A nanosheet of PbBrI (space group #156) (4 layers) was studied in rev-vdW-DF2, where its cleavage energy equals 0.20 J/m².
Within r²SCAN+U, the silver nickel fluoride Ag₃NiF₆ (space group #123) is found to have an E_form of -1.48 eV per atom.
the cesium gold telluride CsAu₃Te₂ (space group #164) was studied in PBEsol, where its V/N equals 32.8 Å3/atom.
Within r²SCAN+U, KCrBr₂F₂ (space group #15) is found to have an E_form of -2.21 eV per atom.